{"formula": "Ga2Hf2NbTi", "sg": "Pmc2_1, No. 26", "xc": "r2SCAN meta-GGA", "unit cell volume [Å³]": 220.4, "number of formula units Z": 2}
{"formula": "F6FeKRb2", "sg": "Fm-3m, No. 225", "xc": "revPBE", "unit cell volume (40 atoms) [Å³]": 775.1}